DFT results

Crystal  Symmetry  Method  Remark  Net moment per formula unit [μB]
Sr₂₃Hf₄OsO₃₂  Cmmm, #65  r2SCAN  -  0.00
FeTaTeSe₂  Pm, #6  rev-vdW-DF2  not the ground state  2.30
MgB₁₂C₂  Imma, #74  r2SCANh  -  0.00
BaNi2Si2  Cmcm  r2SCAN  -  0.00
NbFeNiAs  Cmcm  r2SCAN+rVV10  the magnetic order is undecided  3.27
EuNbF₆  R-3m, #166  r2SCAN  -  8.0
potassium hexafluoroosmate(V)  R-3, #148  MS0  other calculations of this phase find no net moment  3.00
Mn2O3  Pbca  rev-vdW-DF2  in its own antiferromagnetic order  0.00
Y166  P6/mmm, #191  SCAN  -  17.87
KCu2AsS4  I-42m  r2SCAN+rVV10  -  0.00
Bi₃HfZrTa₁₁O₃₆  P1, #1  r2SCANh  -  0.00
TbHO₂  P2₁/m, #11  HSEsol  other calculations of this phase find no net moment  6.0
potassium tetraselenoantimonate  R3c, #161  r2SCAN  -  0.00
Mn₃CdTe₄  P-43m, #215  r2SCAN  not the ground state  15.00
ε-tricobalt nitride  -  EV93  other calculations of this phase find no net moment  3.00
SmNpO₄  R-3m, #166  r2SCAN  4f moments left out  2.00
CaLa₈Hf₁₅Ir₁₆  P-4m2, #115  r2SCAN  -  0.00
Bi₇InGe₆O₂₄  R3, #146  r2SCANh  -  0.00
La₂GaNiO₆  R-3, #148  HSE06  another spin order may be lower  1.0
Rb₄BeP₂  R-3m, #166  r2SCAN+rVV10  -  0.00
Ti₂MnPt  Fm-3m, #225  r2SCAN  -  1.10
AgHf2Te4  Pm  r2SCAN+rVV10  -  0.00
NaRuO₃  Cmcm, #63  r2SCAN  -  0.00
Nb5Co5RuPt  Imm2  HISS  another spin order may be lower  8.55